At the DFT-r2SCAN level, ScMgAuAl in F-43m shows a formation energy relative to the convex hull of 118 meV atom⁻¹, a cohesive energy of the solid of 3.71 eV per atom, a D(E_F) of 0.31 per eV per atom, a band value of the electronic specific heat coefficient of 2.96 mJ/(mol K²), a volumetric mass density of 6.58 g/cc and a spin-orbit-corrected formation energy per atom of -0.538 eV per atom.
At the DFT-r2SCAN level, full-Heusler Li2CaSn shows a formation energy relative to the convex hull of 0.0 meV atom⁻¹, a cohesive energy of the solid of 2.70 eV per atom, a D(E_F) of 0.02 per eV per atom, a band value of the electronic specific heat coefficient of 0.20 mJ/(mol K²), a volumetric mass density of 3.46 g/cc and a spin-orbit-corrected formation energy per atom of -0.580 eV per atom.
According to DFT-r2SCAN, La2 Ni1 Zn5 in Cmcm, no. 63 has a formation energy relative to the convex hull of 74 meV atom⁻¹, a cohesive energy of the solid of 2.80 eV per atom, a D(E_F) of 0.62 per eV per atom, a band value of the electronic specific heat coefficient of 11.68 mJ/(mol K²) and a volumetric mass density of 6.97 g/cc.
At the DFT-r2SCAN level, Al1 La1 Mg2 in Cmcm, no. 63 shows a formation energy relative to the convex hull of 43 meV atom⁻¹, a cohesive energy of the solid of 2.98 eV per atom, a D(E_F) of 0.31 per eV per atom, a band value of the electronic specific heat coefficient of 2.92 mJ/(mol K²) and a volumetric mass density of 3.51 g/cc.
At the DFT-r2SCAN level, Fe2 Ti3 Zn1 in P4/mmm, no. 123 shows a formation energy relative to the convex hull of 11 meV atom⁻¹, a cohesive energy of the solid of 4.37 eV per atom, a D(E_F) of 0.52 per eV per atom, a band value of the electronic specific heat coefficient of 7.32 mJ/(mol K²) and a volumetric mass density of 6.32 g/cc.
According to DFT-r2SCAN, Mn1 Pd12 Sn3 in P4/mmm, no. 123 has a formation energy relative to the convex hull of 11 meV atom⁻¹, a cohesive energy of the solid of 4.34 eV per atom, a D(E_F) of 0.50 per eV per atom, a band value of the electronic specific heat coefficient of 18.9 mJ/(mol K²), a volumetric mass density of 11.13 g/cc and a spin-orbit-corrected formation energy per atom of -0.450 eV per atom.
According to DFT-r2SCAN, Co1 Ga1 Pt1 Ti1 in F-43m, no. 216 has a formation energy relative to the convex hull of 0.0 meV atom⁻¹, a cohesive energy of the solid of 5.21 eV per atom, a D(E_F) of 0.18 per eV per atom, a band value of the electronic specific heat coefficient of 1.68 mJ/(mol K²), a volumetric mass density of 11.03 g/cc and a spin-orbit-corrected formation energy per atom of -0.718 eV per atom.
According to DFT-r2SCAN, Mn3Ni4Sn in R-3m has a formation energy relative to the convex hull of 28 meV atom⁻¹, a cohesive energy of the solid of 4.19 eV per atom, a D(E_F) of 0.43 per eV per atom, a band value of the electronic specific heat coefficient of 8.00 mJ/(mol K²), a volumetric mass density of 8.22 g/cc and a spin-orbit-corrected formation energy per atom of -0.243 eV per atom.
According to r2SCAN+rVV10, Cr1 Te6 Ti2 in C2/m, no. 12 has a formation energy relative to the convex hull of 3 meV atom⁻¹, a cohesive energy of the solid of 3.86 eV per atom, a D(E_F) of 0.25 per eV per atom, a band value of the electronic specific heat coefficient of 5.31 mJ/(mol K²), a volumetric mass density of 6.24 g/cc and a spin-orbit-corrected formation energy per atom of -0.678 eV per atom.
According to DFT-r2SCAN, C1 Hf1 Nb1 in Pmn2_1, no. 31 has a formation energy relative to the convex hull of 102 meV atom⁻¹, a cohesive energy of the solid of 7.44 eV per atom, a D(E_F) of 0.35 per eV per atom, a band value of the electronic specific heat coefficient of 2.49 mJ/(mol K²), a volumetric mass density of 10.35 g/cc and a spin-orbit-corrected formation energy per atom of -0.635 eV per atom.
At the DFT-r2SCAN level, Ge2 La3 Ni2 in Immm, no. 71 shows a formation energy relative to the convex hull of 38 meV atom⁻¹, a cohesive energy of the solid of 4.81 eV per atom, a D(E_F) of 0.82 per eV per atom, a band value of the electronic specific heat coefficient of 13.51 mJ/(mol K²) and a volumetric mass density of 6.80 g/cc.
At the DFT-r2SCAN level, Mn1 Sc2 Si1 in Amm2, no. 38 shows a formation energy relative to the convex hull of 96 meV atom⁻¹, a cohesive energy of the solid of 4.47 eV per atom, a D(E_F) of 0.61 per eV per atom, a band value of the electronic specific heat coefficient of 5.72 mJ/(mol K²) and a volumetric mass density of 3.82 g/cc.
According to DFT-r2SCAN, Al4 Pt2 V1 in R-3m, no. 166 has a formation energy relative to the convex hull of 0.0 meV atom⁻¹, a cohesive energy of the solid of 5.26 eV per atom, a D(E_F) of 0.36 per eV per atom, a band value of the electronic specific heat coefficient of 5.95 mJ/(mol K²), a volumetric mass density of 8.43 g/cc and a spin-orbit-corrected formation energy per atom of -0.916 eV per atom.
According to DFT-r2SCAN, Cr1 Cu3 Pd4 in P4/mmm, no. 123 has a formation energy relative to the convex hull of 0.0 meV atom⁻¹, a cohesive energy of the solid of 4.08 eV per atom, a D(E_F) of 0.48 per eV per atom, a band value of the electronic specific heat coefficient of 9.04 mJ/(mol K²) and a volumetric mass density of 10.22 g/cc.
According to r2SCAN+rVV10, Ba6PS2I3 in C2/m has a formation energy relative to the convex hull of 0.0 meV atom⁻¹, a cohesive energy of the solid of 4.23 eV per atom, a D(E_F) of 0.42 per eV per atom, a band value of the electronic specific heat coefficient of 11.8 mJ/(mol K²), a volumetric mass density of 4.80 g/cc and a spin-orbit-corrected formation energy per atom of -1.942 eV per atom.
At the r2SCAN+U level, Cu1 Ni1 O6 Pu1 in P4_2nm, no. 102 shows a formation energy relative to the convex hull of 61 meV atom⁻¹, a D(E_F) of 0.13 per eV per atom, a band value of the electronic specific heat coefficient of 2.70 mJ/(mol K²), a volumetric mass density of 7.71 g/cc and a spin-orbit-corrected formation energy per atom of -1.711 eV per atom.
At the DFT-r2SCAN level, Mg3Ni6Si5 in Pmmn shows a formation energy relative to the convex hull of 47 meV atom⁻¹, a cohesive energy of the solid of 4.45 eV per atom, a D(E_F) of 0.50 per eV per atom, a band value of the electronic specific heat coefficient of 16.4 mJ/(mol K²) and a volumetric mass density of 5.17 g/cc.
At the DFT-r2SCAN level, Pd4Pt2Au3 in C2/m shows a formation energy relative to the convex hull of 55 meV atom⁻¹, a cohesive energy of the solid of 4.26 eV per atom, a D(E_F) of 0.99 per eV per atom, a band value of the electronic specific heat coefficient of 21.06 mJ/(mol K²), a volumetric mass density of 16.41 g/cc and a spin-orbit-corrected formation energy per atom of -0.044 eV per atom.
According to DFT-r2SCAN, Ru4 Sc3 Ti1 in R-3m, no. 166 has a formation energy relative to the convex hull of 9 meV atom⁻¹, a cohesive energy of the solid of 5.88 eV per atom, a D(E_F) of 0.66 per eV per atom, a band value of the electronic specific heat coefficient of 12.48 mJ/(mol K²) and a volumetric mass density of 7.74 g/cc.
At the DFT-r2SCAN level, Pd1 Sb1 Sn1 in P2_1/c, no. 14 shows a formation energy relative to the convex hull of 0.0 meV atom⁻¹, a cohesive energy of the solid of 3.65 eV per atom, a D(E_F) of 0.19 per eV per atom, a band value of the electronic specific heat coefficient of 1.38 mJ/(mol K²), a volumetric mass density of 8.36 g/cc and a spin-orbit-corrected formation energy per atom of -0.344 eV per atom.
According to DFT-r2SCAN, Al1 Cr2 V2 in C2/m, no. 12 has a formation energy relative to the convex hull of 111 meV atom⁻¹, a cohesive energy of the solid of 4.06 eV per atom, a D(E_F) of 0.09 per eV per atom, a band value of the electronic specific heat coefficient of 1.10 mJ/(mol K²) and a volumetric mass density of 5.61 g/cc.
According to DFT-r2SCAN, Al1 Ru1 Sc4 in C2/c, no. 15 has a formation energy relative to the convex hull of 100 meV atom⁻¹, a cohesive energy of the solid of 4.67 eV per atom, a D(E_F) of 0.95 per eV per atom, a band value of the electronic specific heat coefficient of 13.50 mJ/(mol K²) and a volumetric mass density of 3.92 g/cc.
According to DFT-r2SCAN, Ag1 Ba1 Zn2 in R-3m, no. 166 has a formation energy relative to the convex hull of 62 meV atom⁻¹, a cohesive energy of the solid of 2.17 eV per atom, a D(E_F) of 0.63 per eV per atom, a band value of the electronic specific heat coefficient of 5.92 mJ/(mol K²) and a volumetric mass density of 6.09 g/cc.
According to DFT-r2SCAN, Bi2 Mg8 Rh1 in C2/m, no. 12 has a formation energy relative to the convex hull of 88 meV atom⁻¹, a cohesive energy of the solid of 2.35 eV per atom, a D(E_F) of 0.32 per eV per atom, a band value of the electronic specific heat coefficient of 8.4 mJ/(mol K²), a volumetric mass density of 4.73 g/cc and a spin-orbit-corrected formation energy per atom of -0.184 eV per atom.
At the DFT-r2SCAN level, In4 Sn1 Sr1 in P6/mmm, no. 191 shows a formation energy relative to the convex hull of 63 meV atom⁻¹, a cohesive energy of the solid of 2.72 eV per atom, a D(E_F) of 0.38 per eV per atom, a band value of the electronic specific heat coefficient of 5.34 mJ/(mol K²), a volumetric mass density of 6.62 g/cc and a spin-orbit-corrected formation energy per atom of -0.278 eV per atom.
According to DFT-r2SCAN, CaLaAu2 in Fm-3m has a formation energy relative to the convex hull of 17 meV atom⁻¹, a cohesive energy of the solid of 4.08 eV per atom, a D(E_F) of 0.70 per eV per atom, a band value of the electronic specific heat coefficient of 6.60 mJ/(mol K²), a volumetric mass density of 9.44 g/cc and a spin-orbit-corrected formation energy per atom of -0.876 eV per atom.
At the DFT-r2SCAN level, Fe4 Mo1 Zr1 in F-43m, no. 216 shows a formation energy relative to the convex hull of 130 meV atom⁻¹, a cohesive energy of the solid of 4.98 eV per atom, a D(E_F) of 0.80 per eV per atom, a band value of the electronic specific heat coefficient of 11.34 mJ/(mol K²) and a volumetric mass density of 8.12 g/cc.
According to DFT-r2SCAN, Co1 Fe1 Pd4 in P4/mmm, no. 123 has a formation energy relative to the convex hull of 30 meV atom⁻¹, a cohesive energy of the solid of 4.39 eV per atom, a D(E_F) of 0.61 per eV per atom, a band value of the electronic specific heat coefficient of 8.64 mJ/(mol K²) and a volumetric mass density of 10.7 g/cc.
According to r2SCAN+rVV10, Pd1 Ta2 Te7 in C2/m, no. 12 has a formation energy relative to the convex hull of 4 meV atom⁻¹, a cohesive energy of the solid of 4.24 eV per atom, a D(E_F) of 0.13 per eV per atom, a band value of the electronic specific heat coefficient of 3.2 mJ/(mol K²), a volumetric mass density of 8.17 g/cc and a spin-orbit-corrected formation energy per atom of -0.371 eV per atom.
At the DFT-r2SCAN level, Ti4CrTc5 in P4/mmm shows a formation energy relative to the convex hull of 52 meV atom⁻¹, a cohesive energy of the solid of 5.77 eV per atom, a D(E_F) of 0.76 per eV per atom, a band value of the electronic specific heat coefficient of 17.9 mJ/(mol K²) and a volumetric mass density of 8.46 g/cc.
At the DFT-r2SCAN level, Ag5 Cu1 in C2/m, no. 12 shows a formation energy relative to the convex hull of 59 meV atom⁻¹, a cohesive energy of the solid of 2.98 eV per atom, a D(E_F) of 0.26 per eV per atom, a band value of the electronic specific heat coefficient of 3.66 mJ/(mol K²) and a volumetric mass density of 10.19 g/cc.
According to DFT-r2SCAN, Nb1 Sn1 in Cmcm, no. 63 has a formation energy relative to the convex hull of 70 meV atom⁻¹, a cohesive energy of the solid of 4.94 eV per atom, a D(E_F) of 0.47 per eV per atom, a band value of the electronic specific heat coefficient of 2.24 mJ/(mol K²), a volumetric mass density of 8.53 g/cc and a spin-orbit-corrected formation energy per atom of -0.100 eV per atom.